Computed values

beta-MnO₂, start: r²SCAN
functional: spin-polarised G0W0@r2SCAN (with PBEsol+U's spin-orbit coupling added)
exchange splitting of the conduction band edge from G0W0 on top of r2SCAN including spin-orbit coupling: 0.00 eV
energy of the lowest unoccupied d level above the conduction band minimum (G0W0 on r2SCAN, with SOC): 0.00 eV